When Li4AgF5 (I4/mmm) is calculated with PBE, the unit-cell volume (20 atoms) is 221.7 Å³. We ran mBEEF on Ba₂ZrGeO₆ (Fm3̄m) and found that its unit cell volume is 530.8 Å³ and its number of atoms in the cell is 40. We ran r2SCAN-L on LiCdSeI (R3m) and found that its cell volume (hexagonal axes, 12 atoms) is 365.2 Å³. We ran BLYP on In₃Sn (Cm) and found that its volume of the conventional unit cell (8 atoms) is 280.6 Å³. When 2H-copper gallium oxide (P6₃/mmc) is calculated with revPBE, the unit cell volume is 94.00 Å³ and the number of atoms in the cell is 8. When Zn₂SnSiO₆ (R3) is calculated with rigid-ion Morse (force field), the unit cell volume (hexagonal axes, 30 atoms) is 303.8 Å³. We ran r2SCAN+U on Na₃CrF₄ (Pm3̄m) and found that its unit cell volume (Z = 1) is 102.3 Å³ and its volume per atom is 12.79 Å³. When ZrPtPd2 (P4/mmm) is calculated with r2SCAN, the unit-cell volume (Z = 1) is 64.28 Å³. We ran r2SCAN+rVV10 on CaPt₂Pb (P6₃/mmc) and found that its cell volume V is 167.2 Å³ and its number of atoms in the cell is 8. We ran PBEsol on W₃Pd₂ (I4/mmm) and found that its volume of the conventional unit cell (Z = 2) is 150.8 Å³ and its volume per atom is 15.08 Å³. We ran HSE06 on BaSrCa2Zn2N4 (Amm2) and found that its unit cell volume is 374.7 Å³ and its number of atoms in the cell is 20. We ran r2SCAN+rVV10 on diamminenickel(II) chloride (Ni(NH₃)₂Cl₂) (C2/m) and found that its unit cell volume (22 atoms) is 225.1 Å³.